Crystal	Symmetry	System	Theory	Result
orthorhombic BaMgSb2Sr	No. 36	-	r2SCAN+rVV10 shifted to the HSE06 gap	n(0) 2.97; optical dielectric constant 8.80; RI at 589 nm 3.86; Δn(λ → ∞) 0.060; optical birefringence at 589 nm 0.406; direct absorption onset at α = 1 μm⁻¹ 1.59 eV
G-phase Ge7Nb6Ni16	-	-	r2SCAN meta-GGA	imaginary part of the interband dielectric function at 3 eV 16; imaginary part of the interband dielectric function at 5 eV 8.6
rhombohedral AlCo3Y2	No. 166	-	DFT (PBEsol)	atomic volume 15.4 A^3/atom
triclinic C7H6AgF3N2O2	No. 2	-	r2SCAN+rVV10 shifted to the HSE06 gap	refractive index at 589 nm in a direction 46° from the b axis 1.55; RI at 589 nm (30° from the c axis) 1.81; n (λ = 589 nm, E at 44° to a) 1.85
orthorhombic AuCuGaGeLa	No. 44	m/n superlattice, m = 1, n = 1	HSE06 hybrid DFT	ΔHf -0.65 eV/atom
trigonal CrCu2O4Sc	No. 164	for T = 600 K	r2SCAN+U	50% quantile of the κL-weighted phonon frequency distribution 98 cm-1; 90% quantile of the κL-weighted phonon frequency distribution 272 cm-1
tetragonal Au4Ba2CaGa3	No. 115	-	r2SCAN meta-GGA	principal component of the electric field gradient at the barium site 4.19 ×10²¹ V/m²; Ba-site field-gradient asymmetry parameter 0.96; magnitude of CQ(Ba) 23.9 MHz; Ba NQR frequency ν_NQR (highest line) 13.7 MHz; principal component of the electric field gradient at the calcium site 2.74 ×10²¹ V/m²; Ca-site field-gradient asymmetry parameter 0.00
tetragonal In3Pt12Sn	No. 123	-	r2SCAN meta-GGA	imaginary part of the interband dielectric function at 0.5 eV 22; imaginary part of the interband dielectric function at 0.75 eV 28; imaginary part of the interband dielectric function at 1 eV 31; imaginary part of the interband dielectric function at 1.25 eV 27; imaginary part of the interband dielectric function at 1.5 eV 37; imaginary part of the interband dielectric function at 2 eV 42